DFT results

| Compound | Space group | Method | Unit cell volume (Z = 4) [Å³] |
|---|---|---|---|
| ThB4O8 | No. 15 | HSE | 448.8 |